Computed values

formula, space group, functional, remark, total magnetic moment [μB per formula unit]
F2 Ge1 I2 Zn1, C2, r2SCAN+rVV10, -, 0.00
Hf1 Nb1 P1, Pnma, r²SCAN, -, 0.00
nitrosyl iodide (NOI), Pmc2₁, r2SCAN+D4, -, 0.00
Li6 O5, P3̄m1, r²SCAN, -, 0.00
Ag1 O1 Sb1 Th1, P4/nmm, r²SCAN, -, 0.00
C1 Co2 Si1 Zr1, Cmcm, r²SCAN, -, 0.00
Ce2 Li1 Os1, Fm3̄m, r2SCAN+rVV10, -, 1.07
O32 Ta1 Zr15, P1, r²SCAN, -, 0.00
Cr2PdTe6, P-31m, PBEsol+SOC, other calculations of this phase find no net moment, 5.20
ZrNb2CrC4, R3m, GGA-PBEsol, another spin order may be lower, 1.54
Al3 C10 N4 Si11, P4̄m2, GGA-PBEsol, -, 0.00
Hg2W9O27, P-62m, HSE, -, 1.00